Calculated properties

BaCaLaNbO6 [Cm]
functional: r2SCAN
energy of mixing from Ba2LaNbO6 and Ca2LaNbO6 in the C2/m structure: 14.73 meV/atom